## Mo4S5Se3 (Pm)
rVV10 results
mean bond length between the Mo site and its 6 nearest neighbours: 2.521 Å